Simulation summary

We ran r2SCAN meta-GGA on TiTa6Rh [Amm2, #38] and found that its interband ε2 at 0.5 eV is 75, its interband ε2 at 0.75 eV is 51, its interband ε2 at 1 eV is 39, its interband ε2 at 1.25 eV is 35, its interband ε2 at 1.5 eV is 30 and its interband ε2 at 2 eV is 22.
When Sr3Au4 [R-3, #148] is calculated with r2SCAN meta-GGA, the interband ε2 at 0.5 eV is 49, the interband ε2 at 0.75 eV is 32, the interband ε2 at 1 eV is 20, the interband ε2 at 1.25 eV is 17, the interband ε2 at 1.5 eV is 13 and the interband ε2 at 2 eV is 12.